Simulation summary

Li2SiF6 (space group P21212); HSE; E_form: -3.28 eV atom⁻¹; vs measured: Li2SiF6 (P321): formation enthalpy -2880 kJ/mol (298.15 K)
NaCu2NbS4 (space group Ama2); r²SCAN+rVV10; E_form: -0.86 eV atom⁻¹
CdI3Br (space group Fddd); GGA-PBE; E_form: -0.44 eV atom⁻¹
hexagonal Pb3BiCuSnTe6 (space group P63); GGA-PBEsol; E_form: -0.19 eV atom⁻¹
hexagonal ZrMn6Sn6 (space group P6/mmm); r²SCAN+rVV10; E_form: -0.18 eV atom⁻¹
monoclinic Mg3NbON3 (space group Cm); r²SCAN+rVV10; E_form: -1.67 eV atom⁻¹
rhombohedral MgAl2Te2S2 (space group R-3m); r²SCAN; E_form: -1.05 eV atom⁻¹
rhombohedral ordered Hf0.5Zr0.5N (space group R3m); PET-OMat-S (machine-learned potential); E_form: -1.50 eV atom⁻¹
orthorhombic Ca3BN4 (space group Pmmm); GGA-PBEsol; E_form: -0.82 eV atom⁻¹
BaCd2Sb2 (space group P-3m1); AM05; E_form: -0.54 eV atom⁻¹
RbTlCl4 (space group I41/a); r²SCAN+rVV10; E_form: -1.43 eV atom⁻¹
SrTa2V2O11 (space group Cm); r²SCAN; E_form: -2.97 eV atom⁻¹
tetragonal SrPo6Te2 (space group P4/nmm); r²SCAN; E_form: -0.43 eV atom⁻¹
orthorhombic ordered Mg0.75Zn0.25F2 (space group Immm); PBE+D3(BJ) (remark: doubtful: it includes the strain energy of another functional's geometry); E_form: -3.16 eV atom⁻¹
cubic LiV3O4 (space group Pm-3m); r²SCAN+U; E_form: -2.29 eV atom⁻¹
trigonal CsZrNi2P2 (space group P-3m1); r²SCAN; E_form: -0.82 eV atom⁻¹
TaIrNiAl (space group P4mm); GGA-PBEsol; E_form: -0.62 eV atom⁻¹
cubic NbMnNi2 (space group Fm-3m); r²SCAN; E_form: -0.14 eV atom⁻¹
P4O7S (space group P21/m); r²SCAN+rVV10; E_form: -1.73 eV atom⁻¹
tetragonal Cs2AgPdCl5 (space group P4/mmm); r²SCAN+rVV10; E_form: -1.49 eV atom⁻¹
tetragonal NiOsO4 (space group I41md); r²SCAN+U; E_form: -1.21 eV atom⁻¹
Li3HgN (space group Pm-3m); r²SCAN; E_form: -0.34 eV atom⁻¹
tetragonal Cs7Fe2F11 (space group I4/mmm); r²SCAN+U; E_form: -2.82 eV atom⁻¹
tetragonal TiRhIrAl (space group P4mm); GGA-PBE; E_form: -0.91 eV atom⁻¹